DFT results

## NbHfCN [I-4m2]
DFT-PBEsol results
unit cell volume (Z = 4): 180.9 Å³
volume per atom: 11.31 Å³